As measured, PbTe (Fm-3m) has a smallest direct gap of 0.32 eV (rocksalt, 300 K, direct). When altaite (PbTe) is calculated with PBEsol, the theoretical smallest direct gap is 0.653 eV.
We ran DD-r²SCANH with spin-orbit coupling on RbPb(CO$_3$)Cl (#187) and found that its excess of the least direct gap over the band gap by DD-r2SCANH is 0.00 eV.
When CsMoP$_2$O$_7$ (#14) is calculated with r²SCAN+U, the volume is 15.2 Å³/atom.
We ran PET-OMat-S+D3(BJ) (machine-learned potential) on a sheet of 1T-SnSe2 (P-3m1) (4 layers) and found that its cleavage energy is 0.39 J/m2.
When Ca3PCl3 (Pm-3m) (+3% biaxial strain in the (001) plane, other dimensions held) is calculated with HSE06@PBE, the theoretical band gap is 2.97 eV.
We ran r²SCAN on USi$_2$ (#141) (remark: the magnetic order is undecided) and found that its largest atomic moment is 2.15 μB, its magnetisation is 0.00 T, its size of the spin polarisation at Fermi level is 0.0 % and its lead of parallel spins over the best other order is -2 meV per magnetic atom.
When BaSrHfGeO6 (F-43m) is calculated with HSE06, the volume is 12.7 Å³/atom.
When Li$_2$ThMn$_4$Ge$_4$ (#139) is calculated with r²SCAN, the density is 6.22 g/cm³, the energy above competing phases is 30 meV/atom, the cohesive energy is 3.81 eV/atom and the states at Fermi level is 0.37 per eV per atom.
We ran LDA on a 2D slab of ordered ZrS$_{0.5}$Se$_{1.5}$ and found that its hole mass (harmonic mean over directions) is 0.159 m_e.
We ran r²SCAN+rVV10 on Tl$_3$CdSbO$_5$ (#2) and found that its energy above competing phases is 42 meV/atom.
We ran r²SCAN on AcZrN2 (R-3m) and found that its density is 9.26 g/cm³, its energy above competing phases is 70 meV/atom, its cohesive energy is 6.24 eV/atom and its states at Fermi level is 0.27 per eV per atom.
In the lab, BaZn (Pm-3m) shows a = 4.09 Å (CsCl type). When BaZn (Pm-3m) is calculated with PBEsol, the density is 5.298 g/cm³, the mean distance to the nearest neighbour is 3.456 Å, the lattice constant a is 3.990 Å and the mean distance from the Zn site to its 8 nearest neighbours is 3.456 Å.
When Ta$_2$RuH (#140) is calculated with r²SCAN, the net magnetic moment is 0.00 μB/atom.
When PbAl2S4 (Cccm) is calculated with r²SCAN, the formation energy is -1.12 eV/atom.
We ran r²SCAN+rVV10 on RuPo2 (P-31m) and found that its shear modulus is 59 GPa and its Young's modulus is 148 GPa.
When Ti3P (Cmcm) is calculated with r²SCAN, the volume is 15.4 Å³/atom.
We ran r²SCAN on Ga2GeTe (I-42d) and found that its volume is 26.5 Å³/atom.
In the lab, HgS (cinnabar, P3121) shows a longitudinal speed of sound of 2.4 km/s and a transverse speed of sound of 1.27 km/s. In the lab, HgS (phase not stated) shows a Debye temperature of 152 K (calorimetric, extrapolated to 0 K). When β-HgS (F-43m) is calculated with PBEsol, the longitudinal speed of sound in a polycrystal is 3.267 km/s, the transverse speed of sound in a polycrystal is 1.432 km/s and the elastic Debye temperature is 163.6 K.
We ran PBE on Ca$_2$ZnAlGe$_2$ (#187) and found that its density is 3.85 g/cm³, its energy above competing phases is 44 meV/atom, its cohesive energy is 3.11 eV/atom and its states at Fermi level is 0.49 per eV per atom.
We ran vdW-DF-cx on HoSe3 (Cmcm) and found that its barrier to sliding is 3.30 meV/Å² and its barrier to sliding, at the harder gap if there are two is 3.30 meV/Å².
We ran HSE06 on RbTaS3 (Cmc21, orthorhombic) and found that its theoretical band gap is 1.93 eV.
In the lab, LaS (Fm-3m) shows a density of 5.75 g/cm³ (cubic) and a cohesive energy of 281.16 kcal/mol. We ran r²SCAN on rock-salt LaS and found that its density is 5.56 g/cm³, its cohesive energy is 5.88 eV/atom and its states at Fermi level is 0.586 per eV per atom.
When ordered SrMg$_{1.2}$Hg$_{0.8}$P$_2$ (#12) is calculated with r²SCAN, the net magnetic moment is 0.00 μB/atom.
We ran r²SCAN+rVV10 on RbBO$_2$ (#36) and found that its theoretical band gap is 4.45 eV.